DFT results

Calculations on Pu4 S10 U1 (I4/m) with DFT (r2SCAN) yield a mean Bader basin volume V_Bader of U of 18.5 Å³, a mean Bader basin volume V_Bader of Pu of 18.6 Å³ and a mean Bader basin volume V_Bader of S of 24.7 Å³.
Calculations on As1 Ga4 P3 (P-43m) with r2SCAN with spin–orbit coupling yield an intrinsic σ/τ at 900 K of 0.00049 ×10¹⁸ per Ω m s.
Calculations on Co1 Fe2 Ni8 (C2/m) with DFT (r2SCAN) yield a Vzz(Fe) of 0.17 ×10²¹ V/m², an iron electric field gradient (EFG) asymmetry parameter of 0.65, a Vzz(Co) of -1.64 ×10²¹ V/m², a cobalt electric field gradient (EFG) asymmetry parameter of 0.19, an unsigned quadrupole coupling constant (QCC) of Co of 16.6 MHz and a position of the highest-frequency peak in the cobalt NQR spectrum of 3.55 MHz.
Calculations on F6 Rb2 U1 (P-62m) with DFT (r2SCAN) yield an E_form of -3.65 eV atom⁻¹.
Calculations on Hg1 Pd1 (P2_13) with DFT (r2SCAN) yield a reflectivity at 450 nm of 47 %, a reflectivity at 550 nm of 51 %, a reflectivity at 633 nm of 59 % and a reflectivity at 650 nm of 61 %.
Calculations on KEuPd4 (F-43m) with DFT (r2SCAN) yield a Pd 4d orbital occupancy per atom of 9.4 and an EF-referenced center of mass of the occupied Pd 4d partial DOS of -2.38 eV.
Calculations on H6 Li1 Na2 Rh1 (P-3m1) (+0.8% equibiaxial strain in (0001)) with AM05 yield a calculated E_gap of 2.99 eV.
Calculations on Al5 Ba4 Sn1 Sr1 (P-6m2) with DFT (r2SCAN) yield an elastic modulus c11 of 65.0 GPa, an elastic modulus c12 of 15.0 GPa, an elastic modulus c13 of 18.5 GPa, an elastic modulus c33 of 66.4 GPa and an elastic modulus c44 of 21.7 GPa.
Calculations on Li1 O1 (C2/m) with DFT-PBEsol yield an average electronic part of the relative permittivity of 2.899 and a mean long-wavelength refractive index of 1.703.
With DFT (r2SCAN), we obtain for the (010) surface of La2NiSn4 (Amm2) (9.0 Å film) a calculated E_gap of 0.00 eV.
With DFT (r2SCAN), we obtain for Ga2 In5 Sr1 (Immm) a spectral width of the hyperbolic regime of 0.00 eV and a mean imaginary dielectric constant ε₂ due to interband transitions at wavelengths of 800 to 2500 nm of 58.
Calculations on Fe4 La3 Si4 (I-43m) with DFT (r2SCAN) yield a net magnetization of 0.00 μB/atom.
As measured, CrS (monoclinic, C2/c) has a density of 4.09 g/cm³ (theoretical density). As measured, CrS (phase not stated) has a cohesive energy of 824 kJ/mol (heats of formation). With DFT (r2SCAN), we obtain for CrS (Cmcm) a calculated density of 4.00 g/cm^3, a signed distance to the hull of all other phases (positive above) of 72 meV per atom and a cohesive energy per atom of 4.04 eV atom⁻¹.
Calculations on Ba2 Cu1 La4 O10 Pt1 (Cmmm) with r2SCAN+U yield a shortest Cu–O bond length of 1.95 Å, a shortest Pt–O bond length of 2.01 Å, a shortest La–O bond length of 2.33 Å and a shortest Ba–O bond length of 2.95 Å.
Calculations on Ir5 Sb5 Ta4 (I-4) with DFT (r2SCAN) yield an elastic modulus c11 of 254 GPa, an elastic modulus c12 of 128 GPa, an elastic modulus c13 of 135 GPa, an elastic modulus c33 of 256 GPa, an elastic modulus c44 of 80.8 GPa and an elastic modulus c66 of 68.2 GPa.
Calculations on O1 S2 Tm2 (P2_1/c) with DFT (r2SCAN) yield an elastic modulus c11 of 163 GPa, an elastic modulus c12 of 72.2 GPa, an elastic modulus c13 of 61.2 GPa, an elastic modulus c22 of 177 GPa, an elastic modulus c23 of 89.4 GPa and an elastic modulus c33 of 164 GPa.
With r2SCAN+U, we obtain for NaFeO2 (Pna21) (at 600 K) a phonon thermal conductivity (κph) of 3.9 W/m-K, a κL (isotopically pure) of 3.9 W/m-K, a phonon thermal conductivity for a grain size of 100 nm of 3.1 W/m-K, a phonon thermal diffusivity of 1.4 mm²/s, a volumetric heat capacity at constant volume of 2.85 MJ/(m³ K) and a mode-heat-capacity-weighted average anharmonic linewidth as a percentage of frequency of 4.4.
Calculations on Cd1 P16 Zn7 (C2) with r2SCAN+rVV10 yield a signed distance to the hull of all other phases (positive above) of 6 meV per atom.
With DFT (r2SCAN), we obtain for brannerite CdV2O6 (calculated at 600 K) a phonon thermal conductivity (κph) of 2.6 W/m-K, a κL (isotopically pure) of 2.6 W/m-K, a phonon thermal conductivity for a grain size of 100 nm of 2.4 W/m-K, a phonon thermal diffusivity of 0.82 mm²/s, a volumetric heat capacity at constant volume of 3.16 MJ/(m³ K) and a mode-heat-capacity-weighted average anharmonic linewidth as a percentage of frequency of 6.7.
Calculations on Au2 Li2 Rb1 Sb2 (R-3m) with r2SCAN+rVV10 yield a shortest Au–Sb bond length of 2.71 Å, a shortest Li–Au bond length of 2.77 Å and a shortest Rb–Sb bond length of 3.71 Å.
With DFT (r2SCAN), we obtain for Ge1 La2 Ni2 (Immm) an unsigned quadrupole coupling constant (QCC) of Ni of 29.1 MHz, a position of the highest-frequency peak in the nickel NQR spectrum of 14.6 MHz, a Vzz(Ge) of -4.43 ×10²¹ V/m², a germanium electric field gradient (EFG) asymmetry parameter of 0.31, an unsigned quadrupole coupling constant (QCC) of Ge of 21.0 MHz and a position of the highest-frequency peak in the germanium NQR spectrum of 3.47 MHz.
With r2SCAN+rVV10, we obtain for C10H9Cl3IO4S4 (P-1) a shortest C–H bond length of 1.08 Å, a shortest C–C distance of 1.35 Å, a shortest O–Cl bond length of 1.44 Å, a shortest C–S bond length of 1.72 Å, a shortest C–Cl bond length of 1.77 Å and a shortest C–I bond length of 2.08 Å.
With DFT (r2SCAN), we obtain for the Al1 Li1 Sb2 Zn1 (112) surface (P-4m2) a specific surface energy of 0.49 J/m².
Calculations on Al4 B2 Co1 O10 (P2_1/c) with hybrid DFT (HSE06) yield a calculated E_gap of 4.83 eV.